Calculated properties

r2SCAN run on LiCm2OsO6 (space group P2_1/c, No. 14) finished: unit-cell volume = 239.2 Å³, number of atoms in the cell = 20
r²SCAN+rVV10 run on Cd1 Cl5 Hg1 K1 (space group C2/c, No. 15) finished: unit-cell volume = 898.6 Å³, number of formula units Z = 4, volume per atom = 28.08 Å³
r²SCAN+rVV10 run on NaLaTi3Bi5 (space group C2/m) finished: unit-cell volume (40 atoms) = 1054 Å³, volume per atom = 26.34 Å³
revPBE run on Cl1 In1 S4 Sb2 (space group C2/m, No. 12) (remark: it relaxed far from the starting structure) finished: unit-cell volume = 1085 Å³, number of atoms in the cell = 32
PBE run on Ba3Ta2Se9 (space group P21/c) finished: unit-cell volume = 1666 Å³, number of formula units Z = 4, volume per atom = 29.75 Å³
r2SCAN run on B27-titanium monoboride finished: unit-cell volume (Z = 4) = 85.01 Å³
r2SCAN run on Au4 Nb7 Pd4 Pt12 (space group Cm, No. 8) finished: unit-cell volume = 862.4 Å³, number of atoms in the cell = 54
r2SCAN run on Tc3 Ti1 V2 (space group P-3m1, No. 164) finished: unit-cell volume (6 atoms) = 83.76 Å³
r2SCAN run on Al1 Co4 Y1 (space group Cmmm, No. 65) finished: unit-cell volume (12 atoms) = 174.8 Å³
r2SCAN run on Pd3 Ra1 (space group Pnma, No. 62) finished: unit-cell volume (16 atoms) = 397.1 Å³
r2SCAN run on Y2PtGe6 (space group Cm) finished: unit-cell volume = 366.1 Å³, number of atoms in the cell = 18
BEEF-vdW run on Ba1 Ni1 Pd1 Si1 (space group R3m, No. 160) finished: unit-cell volume (hexagonal axes, Z = 3) = 261.1 Å³
r²SCAN+rVV10 run on Na1 Sc1 Te2 (space group P6_3/mmc, No. 194) finished: unit-cell volume (Z = 2) = 231.4 Å³
LDA run on Cl1 H1 O1 Rb2 (space group P2_1/m, No. 11) finished: unit-cell volume (Z = 2) = 216.6 Å³
GFN1-xTB (tight binding) run on Al1 Ga1 In2 N4 (space group Pm, No. 6) finished: unit-cell volume = 117.6 Å³, number of formula units Z = 1, volume per atom = 14.71 Å³
r2SCAN run on Cu1 V2 (space group P-3m1, No. 164) finished: unit-cell volume (Z = 2) = 76.76 Å³, volume per atom = 12.79 Å³